DFT results

Q: What does r2SCAN give for V₂HF₃ (Amm2, orthorhombic)?
A: The volume is 11.3 Å³ per atom.

Task: estimate the r2SCAN result for CrMnAs₂ (Pmma, orthorhombic).
Answer: saturation magnetization 1.15 T and spin polarization at EF 40 %

Q: What does r2SCAN+rVV10 shifted to the HSE06 gap give for Cs₃K₂CuSb₂ (R-3m, rhombohedral)?
A: The static refractive index n(0) is 2.50, the optical dielectric constant is 6.25, the index of refraction n for 589 nm light is 3.09, the optical anisotropy Δn in the long-wavelength limit is 0.258, the birefringence at 589 nm is 0.576 and the photon energy hν at the 1 per micron onset of direct absorption is 2.15 eV.

Task: estimate the r2SCAN result for Ca₂Pd₆As (C2/m, monoclinic).
Answer: B0 113 GPa

Q: What does HSE06 give for Feᵢ in TiO₂ glass (remark: this method missed its lab check; a learned potential made the glass)?
A: The trap level σ over sites (vertical transition +4 → +3, energies from Ev) is 0.24 eV, the trap level σ over sites (vertical transition +3 → +2, energies from Ev) is 0.22 eV and the trap level σ over sites (vertical transition +2 → +3, energies from Ev) is 0.22 eV.

Q: What does r2SCAN give for Te substituting for At in Fr2LiYAt6 (I4/mmm) (1 in 18)?
A: The energy of substitution is 1.96 eV.

Task: estimate the MACE-MPA-0 (machine-learned potential) result for V₂Ru₃ (I4/mmm, tetragonal).
Answer: volume 13.9 Å³ per atom

Task: estimate the PBEsol result for Fe4Co5 (I4/mmm).
Answer: lowest q = 0 optical phonon frequency ν_opt (minus sign if imaginary) 157.9 1/cm

Q: What does r2SCAN with spin–orbit coupling give for mobile electrons in RuB2-type OsB₂ (remark: The undoped crystal's own electrons and holes change the coefficient by 10 μV/K or more up to 10²¹ per cm³ at 300 K, up to 10²¹ at 600 K and up to 10²¹ at 900 K, and the second set's often at heavier doping and lower temperature too. Those values hang on the overlap, and on giving electrons and holes the same relaxation time. r2SCAN can close a real gap. HSE06 gives these bands no gap)?
A: The thermopower S with 1e+18 carriers/cm³ at 900 K is -6 μV K⁻¹, the thermopower S with 1e+19 carriers/cm³ at 900 K is -6 μV K⁻¹, the thermopower S with 1e+20 carriers/cm³ at 900 K is -6 μV K⁻¹ and the thermopower S with 1e+21 carriers/cm³ at 900 K is -7 μV K⁻¹.

Q: What does r2SCAN give for LaCu₂As₂O₄Te₂ (C2/m, monoclinic)?
A: The minimum arsenic–oxygen bond distance d_min is 1.73 Å, the minimum lanthanum–oxygen bond distance d_min is 2.46 Å and the minimum copper–tellurium bond distance d_min is 2.58 Å.

Q: What does r2SCAN give for ZrTa2Nb3 (P4/mmm)?
A: The ωp is 6.33 eV, the RMS Fermi velocity is 4.33 ×10⁵ m/s, the resistivity–mean free path product (ρλ) is 5.73 ×10⁻¹⁶ Ω m², the ωp,min is 4.84 eV, the plasma frequency along the direction where it is highest is 6.96 eV and the resistivity scaling figure of merit ρλ for the best axis is 4.77 ×10⁻¹⁶ Ω m².

Q: What does PBEsol give for N substituting for O (2-fold site) in α-NaVO3 (C2/c) (1 in 24)?
A: The energy of substitution is 4.99 eV.